First-principles data

At the DFT (r2SCAN) level, AgF6Ru [R-3] shows a specific heat cv at 298 K of 0.514 J/g·K.
According to r²SCAN+rVV10, ordered Mg0.5Cd0.5Te0.5Se0.5 [R3m] has a specific heat cv at 298 K of 0.277 J/g·K.
According to DFT (r2SCAN), jeppeite (potassium hexatitanate) has a specific heat cv at 298 K of 0.690 J/g·K.
At the DFT (r2SCAN) level, strontium tetrafluoroberyllate [P21/c] shows a specific heat cv at 298 K of 0.672 J/g·K.
At the r²SCAN+rVV10 level, ordered MgSnAs1.5P0.5 [C2] shows a specific heat cv at 298 K of 0.339 J/g·K.
According to DFT (r2SCAN), F5InSr [C2/c] has a specific heat cv at 298 K of 0.511 J/g·K.
At the r²SCAN+rVV10 level, AlPSSe3 [P1] shows a specific heat cv at 298 K of 0.402 J/g·K.
According to r²SCAN+rVV10, C2H5Cl3O [Pca21] has a specific heat cv at 298 K of 0.900 J/g·K.
At the r²SCAN+rVV10 level, ordered Cd0.875Zn0.125Te [F-43m] shows a specific heat cv at 298 K of 0.208 J/g·K.
According to DFT (r2SCAN), AgBaFS [P4/nmm] has a specific heat cv at 298 K of 0.320 J/g·K.
At the DFT (r2SCAN) level, BaN2Zr [P4/nmm] shows a specific heat cv at 298 K of 0.320 J/g·K.
According to r²SCAN+rVV10, Al2Ca2Se5 [P-3m1] has a specific heat cv at 298 K of 0.392 J/g·K.
According to DFT (r2SCAN), Ag2BaS4Ti [I222] has a specific heat cv at 298 K of 0.348 J/g·K.
At the r²SCAN+U level, Mn2Na4O5 [Fddd] shows a specific heat cv at 298 K of 0.788 J/g·K.
At the DFT (r2SCAN) level, Ag2CdSiSe2S2 [C2] shows a specific heat cv at 298 K of 0.317 J/g·K.
At the DFT (r2SCAN) level, Ba3ZnON2 [P4/mmm] shows a specific heat cv at 298 K of 0.302 J/g·K.
At the r²SCAN+U level, F6InMoZn [P312] shows a specific heat cv at 298 K of 0.504 J/g·K.
According to DFT (r2SCAN), chalcopyrite magnesium germanium diarsenide has a specific heat cv at 298 K of 0.372 J/g·K.
According to r²SCAN+rVV10, O8S2Si [C2/m] has a specific heat cv at 298 K of 0.732 J/g·K.
At the r²SCAN+rVV10 level, BaS3Sn [Pnma] shows a specific heat cv at 298 K of 0.329 J/g·K.
According to DFT (r2SCAN), Ba4Ta2WO12 [R3m] has a specific heat cv at 298 K of 0.295 J/g·K.
According to r²SCAN+U, chromium oxytrifluoride [P41] has a specific heat cv at 298 K of 0.762 J/g·K.
According to r²SCAN+rVV10, Bi2OS2 [P4/nmm] has a specific heat cv at 298 K of 0.230 J/g·K.
At the DFT (r2SCAN) level, CuFNaO4S [C2/c] shows a specific heat cv at 298 K of 0.703 J/g·K.
At the DFT (r2SCAN) level, Al10Ba3GeO20 [C2/m] shows a specific heat cv at 298 K of 0.539 J/g·K.
At the DFT (r2SCAN) level, CuGaMg2Se4 [I-42m] shows a specific heat cv at 298 K of 0.374 J/g·K.
According to DFT (r2SCAN), BaO9TeW2 [P21] has a specific heat cv at 298 K of 0.314 J/g·K.
According to r²SCAN+rVV10, C4H14Cl4HgN2 [P21/c] has a specific heat cv at 298 K of 0.604 J/g·K.
According to DFT (r2SCAN), B6F2Li2O9 [Cc] has a specific heat cv at 298 K of 0.987 J/g·K.
According to r²SCAN+rVV10, ordered SnTe0.25S0.75 [Pm] has a specific heat cv at 298 K of 0.273 J/g·K.
According to r²SCAN+rVV10, Rb2(N3)I [P4/mbm] has a specific heat cv at 298 K of 0.359 J/g·K.
According to DFT (r2SCAN), BiCr2GaS6 [P21/m] has a specific heat cv at 298 K of 0.388 J/g·K.